Calculated properties

| compound | space group | case | functional | calculated direct band gap [eV] |
|---|---|---|---|---|
| NaCl3 (sodium chloride) | R-3m | +1% [1-100] uniaxial strain, lateral dimensions fixed | HSE06 | 3.952 |